Cs5As2Br12 (R-3m)
functional: r2SCAN+rVV10
plasma frequency: 0.75 eV
root mean square (RMS) electron velocity on the Fermi surface: 1.22 ×10⁵ m/s
product of resistivity and mean free path: 117 ×10⁻¹⁶ Ω m²
lowest plasma frequency ωp: 0.27 eV
maximum plasma energy ħω_p: 0.89 eV
ρ × λ (best axis): 83.3 ×10⁻¹⁶ Ω m²

Nb2Ru3In2 (R-3m)
functional: r²SCAN
plasma frequency: 3.57 eV
root mean square (RMS) electron velocity on the Fermi surface: 4.61 ×10⁵ m/s
product of resistivity and mean free path: 19.3 ×10⁻¹⁶ Ω m²
lowest plasma frequency ωp: 3.46 eV
maximum plasma energy ħω_p: 3.78 eV
ρ × λ (best axis): 17.3 ×10⁻¹⁶ Ω m²

TaNb5W6 (Immm)
functional: r²SCAN
plasma frequency: 7.66 eV
root mean square (RMS) electron velocity on the Fermi surface: 7.82 ×10⁵ m/s
product of resistivity and mean free path: 7.21 ×10⁻¹⁶ Ω m²
lowest plasma frequency ωp: 7.28 eV
maximum plasma energy ħω_p: 8.07 eV
ρ × λ (best axis): 6.56 ×10⁻¹⁶ Ω m²

La3Mg4Pd4 (Immm)
functional: r²SCAN
plasma frequency: 3.26 eV
root mean square (RMS) electron velocity on the Fermi surface: 4.10 ×10⁵ m/s
product of resistivity and mean free path: 20.1 ×10⁻¹⁶ Ω m²
lowest plasma frequency ωp: 2.87 eV
maximum plasma energy ħω_p: 3.69 eV
ρ × λ (best axis): 16.5 ×10⁻¹⁶ Ω m²